* tetragonal Fe₄Ta₄Si₇ in I4/mmm, no. 139: r2SCAN meta-GGA Ta 5d PDOS per atom integrated over occupied states 4.2, E_F-referenced center of mass of the occupied Ta 5d partial DOS -3.04 eV, Fe 3d PDOS per atom integrated over occupied states 7.0, E_F-referenced center of mass of the occupied Fe 3d partial DOS -2.61 eV, Si 3p PDOS per atom integrated over occupied states 2.9, E_F-referenced center of mass of the occupied Si 3p partial DOS -4.66 eV
* KYBeF6 in P21/m, at 300 K: r2SCAN meta-GGA grain-interior phonon thermal conductivity parallel to a at 100 nm grain size 1.1 W/m-K
* rhombohedral ordered PbZr₀.₅Ti₀.₅O₃ in R3m, no. 160, ruthenium at the titanium position: HSE06 hybrid DFT (2-/1-) thermodynamic transition level above the valence band edge 2.73 eV, (2-/1-) thermodynamic transition level below the conduction band edge 1.17 eV
* bilayer MoCoTeO6: r²SCAN+rVV10 (remark: this method failed a lab check: normal stiffness) layer-breathing force constant per unit area (K_z) 116.1 GPa/nm
* a-Ta–Si–Ti–O (19 at.% Ta, 7.2 at.% Si, 3.9 at.% Ti and 69.8 at.% O): r²SCAN+rVV10 (remark: a learned potential made the glass) k_min(300 K) in the Cahill-Pohl model 0.80 W/m-K, Cahill minimum lattice thermal conductivity κ_min at high temperature 0.86 W/m-K, P-wave velocity V_P 4.22 km/s, transverse elastic wave velocity 2.37 km/s
* Ca3P3N7 in P2/c, electrons: HSE06 with spin–orbit coupling thermopower at 900 K for a doping level of 1e+18 cm⁻³ -748 μV/K, thermopower at 900 K for a doping level of 1e+19 cm⁻³ -549 μV/K, thermopower at 900 K for a doping level of 1e+20 cm⁻³ -353 μV/K, thermopower at 900 K for a doping level of 1e+21 cm⁻³ -166 μV/K
* KCuOsBr6 in P312: r²SCAN+rVV10 Cu magnetic moment 0.32 μ_B, Os magnetic moment 0.94 μ_B, Br magnetic moment 0.06 μ_B
* rhombohedral Lu₂SiAt₂ in R-3m, no. 166: r²SCAN+rVV10 ab-plane hole mass 0.42 m_e, c-axis hole effective mass 4.9 m_e
* rhombohedral CaTiO₃ (calcium titanium oxide) in R-3c, no. 167, (12-32) face: r2SCAN meta-GGA surface energy γ 1.27 J/m^2
* monoclinic CsZn₄B₃O₉ in P2/c, no. 13, temperature: 300 K: r2SCAN meta-GGA upper cut-off frequency enclosing 50% of the integrated spectral thermal conductivity κ(ω) 41 cm-1, upper cut-off frequency enclosing 90% of the integrated spectral thermal conductivity κ(ω) 108 cm-1
* tetragonal LiBS₂ (lithium metathioborate) in I-42d, no. 122: r²SCAN, without spin-orbit coupling, over all directions effective mass of electrons 0.42 m_e
* tetragonal AgPd₂Ni in P4/mmm, no. 123: r2SCAN meta-GGA V/N 14.5 Å^3/atom
* tetragonal NbV in P4/nmm, no. 129: DFT (PBEsol) (remark: without LO-TO splitting) ω_max(Γ) 263 cm-1
* IrTe6I3 in R-3c: r²SCAN+rVV10 calculated spin-orbit-corrected direct band-gap energy 0.87 eV
* CoAl(110) [Pm-3m]/LaB₆(111) [Pm-3m] stack: r²SCAN+rVV10 ideal work of separation (W_sep) 2.28 J/m^2, minimum distance across the interface d_min 2.04 angstrom, contact potential difference Φ(CoAl) − Φ(LaB₆) 1.04 eV
* tetragonal In₂CuNiLa in P4/nmm, no. 129: r2SCAN meta-GGA plasma energy ħω_p 4.49 eV, root-mean-square Fermi velocity 5.06 ×10⁵ m/s, ρ_0λ product 12.9 ×10⁻¹⁶ Ω m², minimum plasma frequency 3.58 eV, max. plasma freq. 4.88 eV, resistivity scaling figure of merit ρλ for the best axis 10.8 ×10⁻¹⁶ Ω m²
* orthorhombic Pd₂Co in Immm, no. 71: r2SCAN meta-GGA Co rms displacement from equilibrium along a, ⟨u_a²⟩^(1/2), at 298 K 0.087 angstrom, u_rms(Co) along b at 298 K 0.073 angstrom, rms vibrational amplitude of cobalt in the c direction at 298 K 0.084 angstrom, Pd rms displacement from equilibrium along a, ⟨u_a²⟩^(1/2), at 298 K 0.072 angstrom, u_rms(Pd) along b at 298 K 0.079 angstrom, rms vibrational amplitude of palladium in the c direction at 298 K 0.075 angstrom
* TlCdHfF7 in Cmcm: r²SCAN with spin–orbit coupling valence-band spin splitting 0.00 meV, spin-splitting parameter α of the valence band 0.00 eV Å, spin splitting of the conduction band 0.00 meV, spin-splitting parameter α of the conduction band 0.00 eV Å
* tetragonal AgTmTe₂ in P-42₁m, no. 113: r2SCAN meta-GGA bulk modulus 48 GPa
* trigonal AlSiAsS in P3m1, no. 156, temperature: 600 K: r²SCAN+rVV10 median v_g (heat carriers, highest-κ direction) 2.8 km/s, median lifetime of heat-carrying phonons along the direction of highest thermal conductivity 20 ps
* Bi2O2(BO3) in Cmc21: r2SCAN meta-GGA elastic tensor component C44 42.9 GPa, elastic tensor component C55 33.0 GPa, elastic tensor component C66 50.3 GPa
* orthorhombic Ga₃Co₂Sc in Cmcm, no. 63: r2SCAN meta-GGA fractional change in magnetic moment per fractional change in volume 9.31, modulus of hydrostatic compression 114 GPa
* orthorhombic AlSc₃C₄ in Immm, no. 71: r2SCAN meta-GGA elastic tensor component C44 120 GPa, elastic tensor component C55 120 GPa, elastic tensor component C66 145 GPa
* monoclinic SnSrS₂ in Cm, no. 8, electrons as charge carriers: HSE06 with spin–orbit coupling thermopower at 600 K for a doping level of 1e+18 cm⁻³ -475 μV/K, thermopower at 600 K for a doping level of 1e+19 cm⁻³ -280 μV/K, thermopower at 600 K for a doping level of 1e+20 cm⁻³ -112 μV/K
* monoclinic FeCO₃ (ferrous carbonate) in C2/c, no. 15: HSE06 hybrid DFT calculated min. direct gap 3.92 eV
* orthorhombic LaV₂O₉I in Pbcm, no. 57, vanadium-on-lanthanum antisite: r²SCAN with HSE06 band edges no. of unpaired electrons for defect charge +3 1, no. of unpaired electrons for defect charge +2 0.00, no. of unpaired electrons for defect charge +1 1, no. of unpaired electrons for defect charge 0 2
* Nd2Ni2Al in Immm, (011) surface, ending in Nd over Ni: r2SCAN meta-GGA E_vac − E_F 2.58 eV
* KNbO3 in P4mm: DFT-LDA minimum optical phonon frequency ω_min at the Γ point (imaginary modes negative) -88.76 cm-1, direction-averaged optical dielectric constant 6.007, polarization-averaged long-wavelength refractive index 2.451, refractive index difference n_e − n_o -0.138 [experiment: KNbO3 (Amm2): electronic permittivity 4.5 (single crystal, at 1060 nm, square of refractive index at 1.06 um), refractive index 2.3, size of the birefringence 0.1478 (single crystal)]
* orthorhombic Ca₄CN₄ in Pnma, no. 62, lithium at the calcium position, 4c (0.11, 0.25, 0.17): r²SCAN with HSE06 band edges emission FWHM at 300 K for electron capture in charge state 0 0.47 eV
* monoclinic C₄H₈CdO₆ in P2₁/c, no. 14: r²SCAN+rVV10 shifted to the HSE06 gap principal refractive index at 589 nm (axis inclined 25° to c) 1.50, refractive index for 589 nm light polarised at an angle of 26° to the a-axis 1.61, refractive index along the b axis at 589 nm 1.65
* Ta2C in Pnma: r2SCAN meta-GGA absorptive part of the interband relative permittivity at 0.5 eV 44, absorptive part of the interband relative permittivity at 0.75 eV 38, absorptive part of the interband relative permittivity at 1 eV 33, absorptive part of the interband relative permittivity at 1.25 eV 31, absorptive part of the interband relative permittivity at 1.5 eV 27, absorptive part of the interband relative permittivity at 2 eV 23
* monoclinic ordered Y₃GeTe₁.₅S₀.₅ in C2/m, no. 12: r²SCAN+rVV10 real part of the dielectric function at 633 nm 5.4, imaginary part of the dielectric function at 633 nm 10